Calculated properties

Task: estimate the r2SCAN result for the scandium sulfide Sc3S [Cmcm].
Answer: absorptive part ε_2 of the interband dielectric function averaged from 800 to 2500 nm 25